Calculated properties

Formula  Space group  Theory  Result
Sr2Ir2Zn3  C2/m, no. 12  r²SCAN  unit cell volume (14 atoms) 296.9 Å³
BaSr2La3Te6  P4/mmm, no. 123  r²SCAN+rVV10  unit cell volume (12 atoms) 429.7 Å³
Pt2CoNiAl6  Pm, no. 6  r²SCAN  unit cell volume (10 atoms) 147.0 Å³
SrCaNb2O6  I-42m, no. 121  r²SCAN  unit cell volume 254.8 Å³; number of formula units Z 2; volume per atom 12.74 Å³